Simulation summary

r²SCAN+U+rVV10 run on MoCl3 (P63/mcm) finished: volumetric mass density = 3.29 g/cc; vs observed: MoCl3 (monoclinic): density 3.74 g/cm³ (298 K)
r2SCAN run on triclinic MoCu3O6 (P-1, triclinic) finished: volumetric mass density = 5.45 g/cc, ΔE vs. competing phases = 56 meV atom⁻¹, cohesive energy of the solid = 4.67 eV atom⁻¹
r²SCAN+rVV10 run on hexagonal Pt3EuCa2P3 (P-62m, hexagonal) finished: volumetric mass density = 8.44 g/cc, ΔE vs. competing phases = 23 meV atom⁻¹, cohesive energy of the solid = 5.25 eV atom⁻¹, density of states at the Fermi energy = 0.59 per eV per atom
r2SCAN run on cubic PdMnCs2F6 (Fm-3m, cubic) finished: volumetric mass density = 5.42 g/cc, cohesive energy of the solid = 3.93 eV atom⁻¹
PBE run on Li11Mn2O7 (P1) finished: volumetric mass density = 2.51 g/cc, ΔE vs. competing phases = 126 meV atom⁻¹, cohesive energy of the solid = 4.00 eV atom⁻¹
r2SCAN run on Co2NiBe3 (Cmcm) finished: volumetric mass density = 6.62 g/cc, cohesive energy of the solid = 4.55 eV atom⁻¹, density of states at the Fermi energy = 0.406 per eV per atom
r²SCAN+rVV10 run on cubic ScCuCs2Cl6 (Fm-3m, cubic) finished: volumetric mass density = 3.80 g/cc, ΔE vs. competing phases = 24 meV atom⁻¹, cohesive energy of the solid = 3.91 eV atom⁻¹
PBE run on Ta2W8Al5 (Cmmm) finished: volumetric mass density = 13.84 g/cc, ΔE vs. competing phases = 67 meV atom⁻¹, cohesive energy of the solid = 6.79 eV atom⁻¹, density of states at the Fermi energy = 0.69 per eV per atom
r²SCAN+rVV10 run on orthorhombic PtRb6S2 (Immm, orthorhombic) finished: volumetric mass density = 3.71 g/cc, cohesive energy of the solid = 2.72 eV atom⁻¹
PBE run on tetragonal palladium dichloride (PdCl2) (I4/m, tetragonal) finished: volumetric mass density = 3.07 g/cc, ΔE vs. competing phases = 4 meV atom⁻¹, cohesive energy of the solid = 2.73 eV atom⁻¹; vs observed: PdCl2 (phase not stated): cohesive energy 2.83 eV per atom (heats of formation); PdCl2 (rhombic, Pnnm): density 4 g/cm³
r²SCAN+rVV10 run on EuS2 (I4/mcm) finished: volumetric mass density = 5.43 g/cc, ΔE vs. competing phases = 81 meV atom⁻¹, cohesive energy of the solid = 4.52 eV atom⁻¹, density of states at the Fermi energy = 0.08 per eV per atom
r2SCAN run on trigonal Zr2NaCS2 (P-3m1, trigonal) finished: volumetric mass density = 4.55 g/cc, ΔE vs. competing phases = 1 meV atom⁻¹, cohesive energy of the solid = 5.88 eV atom⁻¹, density of states at the Fermi energy = 0.19 per eV per atom